First-principles data

DFT (r2SCAN) gives BaAs2O6 [P-31m, No. 162] (T = 300 K) a median velocity of phonons carrying heat along the worst-conducting direction of 2.2 km/s and a median lifetime of phonons carrying heat along the worst-conducting direction of 16 ps.
r2SCAN+U+rVV10 gives CsVI3 [P63/mmc] (at 300 K) a median velocity of phonons carrying heat along the worst-conducting direction of 1.0 km/s and a median lifetime of phonons carrying heat along the worst-conducting direction of 6.2 ps.
DFT (r2SCAN) gives mcbirneyite (copper(II) orthovanadate) (T = 600 K) a median velocity of phonons carrying heat along the worst-conducting direction of 1.1 km/s and a median lifetime of phonons carrying heat along the worst-conducting direction of 1.4 ps.
DFT (r2SCAN) gives KYCu2O4 [P4/mmm, No. 123] (T = 300 K) a median velocity of phonons carrying heat along the best-conducting direction of 3.4 km/s and a median lifetime of the phonons responsible for heat conduction along the easiest heat-flow direction of 5.9 ps.